Computed values

1. Ag6Mg5Zn in Immm: DFT-r2SCAN L* 86, CIELAB a* -4, yellowness (b*) -9, C*ab 10
2. Hf2CN in P4/mmm: DFT-r2SCAN L* 67, CIELAB a* 17, yellowness (b*) 26, C*ab 32
3. 1T-HfTe2 in P-3m1: r²SCAN+rVV10 L* 73, CIELAB a* 0.00, yellowness (b*) 27, C*ab 27
4. CIrLa8Pt2 in P2/m: DFT-r2SCAN L* 75, CIELAB a* -4, yellowness (b*) 11, C*ab 12
5. CuFe3O12Sr4 in Im-3m: r²SCAN+U L* 54, CIELAB a* 3, yellowness (b*) -18, C*ab 18
6. GdInRh in P-62m: DFT-r2SCAN L* 76, CIELAB a* 2, yellowness (b*) -2, C*ab 2
7. Ag2As4Ba3 in C2/m: r²SCAN+rVV10 L* 67, CIELAB a* 0.00, yellowness (b*) -2, C*ab 2
8. Rb(NH3)2Se in C2/c: r²SCAN+rVV10 L* 40, CIELAB a* 33, yellowness (b*) 2, C*ab 33
9. Sb2SnZn in P-4m2: r²SCAN+rVV10 L* 69, CIELAB a* 2, yellowness (b*) -6, C*ab 6
10. ordered CaCu2Ge0.5Si0.5 in P-3m1: DFT-r2SCAN L* 77, CIELAB a* 6, yellowness (b*) 12, C*ab 13
11. Ti3Ag in Pm-3n: DFT-r2SCAN L* 83, CIELAB a* 0.00, yellowness (b*) 11, C*ab 11
12. N3S2SeY6 in C2/m: DFT-r2SCAN L* 56, CIELAB a* 24, yellowness (b*) 27, C*ab 36
13. Ag6Au3In2 in C2/m: DFT-r2SCAN L* 90, CIELAB a* 2, yellowness (b*) 9, C*ab 9
14. Ag5AlAu6 in Cmmm: DFT-r2SCAN L* 90, CIELAB a* 1, yellowness (b*) 21, C*ab 21
15. LaCu2Sn2 in P21/m: DFT-r2SCAN L* 77, CIELAB a* 0.00, yellowness (b*) 1, C*ab 1
16. LaPPd5 in P4/mmm: DFT-r2SCAN L* 77, CIELAB a* -5, yellowness (b*) 6, C*ab 8